Calculated properties

Formula & Space group & Method & Remark & Cell volume [Å³] & Number of atoms in the cell \\
\hline
orthorhombic HgCl$_2$ & No. 62 & BLYP & it relaxed far from the starting structure & 766.6 & 12 \\